trigonal francium rubidium sodium antimonide (FrRbNaSb) in P-3m1
functional: HSE06
unit-cell volume: 366.6 Å³
number of atoms in the cell: 8
volume per atom: 45.83 Å³

orthorhombic SnGe6Se2S3Te2 in Imm2
functional: r2SCAN
unit-cell volume (Z = 2): 688.2 Å³

tetragonal intermetallic Ti4MoWCr6 in I4/mmm
functional: PBEsol
unit-cell volume: 320.7 Å³
number of formula units Z: 2

CH3GeNO in Pnma
functional: SevenNet-l3i5+D3(BJ) (machine-learned potential)
unit-cell volume (Z = 4): 399.8 Å³